DFT results

At the r2SCAN+rVV10 level, BiRuLa3 (Pnma, #62) shows a ΔE_hull of 0.0 meV atom⁻¹, a cohesive energy per atom of 5.12 eV per atom, a N(EF) of 0.58 per eV per atom, an unrenormalised electronic heat capacity coefficient of 6.85 mJ/(mol K²), a calculated density of 7.82 g/cm3 and a spin-orbit-corrected formation energy per atom of -0.724 eV per atom.